Calculated properties

Within r2SCAN+rVV10, SiTeSe in I212121 is found to have a net moment of 0.00 μB/formula unit. HgSO4 (mercury(II) sulfate) in I41/amd was studied in r2SCAN+rVV10, where its total magnetic moment equals 0.00 μB/formula unit.